DFT results

Y4Ge2Sb in I-42d, #122; r2SCAN meta-GGA; calculated VBM–CBM gap 0.00 eV
Rb3CuCl5 in C2/c; r2SCAN meta-GGA; volume per atom 30.4 Å³/atom